First-principles data

Crystal	Symmetry	Theory	Result
hexagonal Zr₂N₂Se	P6₃/mmc, No. 194	Boltzmann equation in r2SCAN	relative coherence contribution to the lattice thermal conductivity at 300 K (BTE, r2SCAN) 0.66 %; r2SCAN Boltzmann-transport lattice thermal conductivity anisotropy (highest/lowest direction) at 300 K 1.74; κ_lat along the lowest-conductivity axis (T = 300 K, BTE, r²SCAN) 12.28 W/m-K; mean fractional phonon linewidth at T = 300 K from r²SCAN Boltzmann transport calculations 0.87 %; BTE-calculated mean phonon thermal conductivity κph at 300 K using the r²SCAN functional 18.36 W/m-K
tetragonal NiIr₂	I4/mmm, No. 139	HSE06	computed energy band gap 0.0 eV
Ba2CaAu2	P4/mbm	r²SCAN	Ba 5p PDOS per atom integrated over occupied states 6.0; occupied Ba 5p band center relative to the Fermi level -14.24 eV; Au 5d PDOS per atom integrated over occupied states 9.9; occupied Au 5d band center relative to the Fermi level -4.68 eV
orthorhombic Sr₃Cu₂In₉	Immm, No. 71	r²SCAN	⟨V_Bader⟩(Sr) 20.5 Å3; ⟨V_Bader⟩(Cu) 19.8 Å3; ⟨V_Bader⟩(In) 28.6 Å3